Calculations on orthorhombic V6W5Al (space group Immm) with r2SCAN yield an ε2 at 3 eV excluding the intraband (Drude) term of 23 and an ε2 at 5 eV excluding the intraband (Drude) term of 18.
With vdW-DF2, we obtain for monoclinic Sr4CrFeO6 (space group C2/m) (+1.6% uniaxial strain along [001], other dimensions held) (remark: doubtful) a ΔE vs. the undeformed cell of 3.732 meV per atom and an axial stress under uniaxial loading (tensile positive) of 1.131 GPa.
Calculations on tetragonal La2PdPt4Sb3 (space group P-4m2) with r2SCAN yield a magnitude of CQ(Pd) of 49.8 MHz and a highest NQR transition frequency for Pd of 14.9 MHz.
With r2SCAN, we obtain for orthorhombic NbMnNi (space group Imma) a Fermi-level density of states of 1.17 per eV per atom.
With r2SCAN, we obtain for ScPd2AgAl2 (space group P-3m1) a scandium electric field gradient (Vzz) of -2.18 ×10²¹ V/m², an electric field gradient asymmetry η at the scandium nucleus of 0.00, a magnitude of CQ(Sc) of 11.6 MHz, a highest NQR transition frequency for Sc of 2.48 MHz, a palladium electric field gradient (Vzz) of 5.16 ×10²¹ V/m² and an electric field gradient asymmetry η at the palladium nucleus of 0.00.
With r2SCAN, we obtain for orthorhombic YIrGe (space group Pnma) a theoretical band-gap energy (incl. SOC) of 0.00 eV.
With r2SCAN, we obtain for hexagonal LaAu4Zn6 (space group P-6m2) a spectral extent of optical hyperbolicity of 0.00 eV and an average imaginary part of the interband relative permittivity (800–2500 nm) of 51.
With r2SCAN + spin-orbit coupling, we obtain for trigonal CsNaCeF6 (space group P-31c) a spin splitting of the valence band of 0.00 meV, a spin-splitting coefficient αVB of 0.00 eV Å, a CB spin splitting of 0.00 meV and a spin-splitting coefficient α for conduction electrons of 0.00 eV Å.
Calculations on orthorhombic Ba2CaSb2 (space group Ibam) with r2SCAN+rVV10 yield a hull distance of 30 meV per atom, a cohesion energy of 3.71 eV/atom, a crystal density of 4.46 g/cm³ and an energy of formation including the spin-orbit interaction of -1.262 eV/atom.
With r2SCAN with HSE06 band edges, we obtain for a lithium substitutional on calcium (LiCa) in triclinic Ca2ZrTiSi2O10 (space group P-1) (in the growth that favours it most) (remark: further charges may be stable) a defect formation energy at the valence band maximum (q = +2) of 0.53 eV, a defect formation energy at the valence band maximum (q = +1) of 1.29 eV, a defect formation energy at the valence band maximum (q = 0) of 2.25 eV and a defect formation energy at the valence band maximum (q = -1) of 3.36 eV.
With r2SCAN, we obtain for tetragonal Ti2MnIr2AgGa2 (space group P-4m2) a titanium electric field gradient (Vzz) of -0.23 ×10²¹ V/m², a magnitude of CQ(Ti) of 1.38 MHz, a highest NQR transition frequency for Ti of 0.295 MHz and a silver electric field gradient (Vzz) of -2.03 ×10²¹ V/m².
With r2SCAN with the coupling to phonons, we obtain for Ti3GaO (space group Cmcm) a Sommerfeld coefficient γ (r2SCAN, SOC-corrected where applicable) of 12.38 mJ/(mol K²).
With r2SCAN with HSE06's shift, we obtain for amorphous 75.4TiO2·9.3Nb2O5·15.3GeO2 (remark: a learned potential made the glass) a theoretical Tauc optical gap of 4.077 eV and a RI at 633 nm of 2.274.
Calculations on free holes in jadeite (NaAlSi2O6) (space group C2/c) with HSE06 + spin-orbit coupling yield a Seebeck coefficient S at T = 300 K and doping concentration 1e+18 cm⁻³ of 717 uV/K, a Seebeck coefficient S at T = 300 K and doping concentration 1e+19 cm⁻³ of 519 uV/K, a Seebeck coefficient S at T = 300 K and doping concentration 1e+20 cm⁻³ of 326 uV/K and a Seebeck coefficient S at T = 300 K and doping concentration 1e+21 cm⁻³ of 164 uV/K.
With r2SCAN+rVV10, we obtain for triclinic Cu2PF (space group P1) a net magnetization of 0.0 μ_B/atom.
With r2SCAN, we obtain for cubic TiV2Ru (space group F-43m) an average volume per atom of 14 A^3/atom.
Calculations on a cobalt substitutional on zinc (CoZn) in tetragonal ZnGa2Se4 (space group P-42m) with r2SCAN with HSE06 band edges (remark: further charges may be stable) yield a zero-phonon line energy E_ZPL for capture of an electron by the defect with charge +1 of 1.89 eV, a Franck-Condon shift dFC for capture of an electron by a center of charge +1 of 0.23 eV, an average phonon energy ⟨ħω⟩ for electron trapping at a defect of charge +1 of 23 meV, a lower bound on the Huang–Rhys factor S for electron capture in charge state +1 of 10.1, a classical electron capture barrier for charge state +1 of 2.98 eV and a peak emission energy Eem for electron capture at charge +1 (if radiative) of 1.66 eV.
With r2SCAN, we obtain for orthorhombic Ti5CrCo6 (space group Cmmm) an average volume per atom of 13 A^3/atom.
With r2SCAN, we obtain for InAs(110) covered by PtSn4 an areal energy density of the interface of 0.47 J/m^2.
With r2SCAN, we obtain for Ca3Cu2O5 (space group Immm) a MFA critical temperature Tc of 461 K, a θCW of -319 K, a spin wave (SW) bandwidth WSW of 460 meV and a spin-wave velocity vsw (maximum) of 220 km/s.
With PBEsol, we obtain for a lead substitutional on scandium (PbSc) in rhombohedral Sc6TeO12 (space group R-3) (1 in 12) (remark: doubtful: the cell isn't fully relaxed) a total magnetic moment per cell of 0.926 μB and a highest spin magnetic moment among all atomic sites of 0.174 μB.
With r2SCAN + spin-orbit coupling, we obtain for electrons in α-GeSe (space group Pnma) (remark: The undoped crystal's own electrons and holes change the coefficient by 10 μV/K or more up to 10¹⁸ per cm³ at 900 K, and the second set's often at heavier doping and lower temperature too. Those values hang on the gap, and on giving electrons and holes the same relaxation time. r2SCAN usually makes a gap too narrow. HSE06 gives these bands a gap of 1.34 eV) a peak τ-scaled power factor σS²/τ at 300 K of 25 ×10¹⁰ W/(m K² s), a peak τ-scaled power factor σS²/τ at 600 K of 63 ×10¹⁰ W/(m K² s) and a peak τ-scaled power factor σS²/τ at 900 K of 100 ×10¹⁰ W/(m K² s).
Calculations on monoclinic La5W2O12 (space group C2/m) with r2SCAN+U+rVV10 yield an E_form of -3.3 eV/atom.
Calculations on HgPdSe2 (space group C2/m) with r2SCAN+rVV10 yield an average volume per atom of 23 A^3/atom.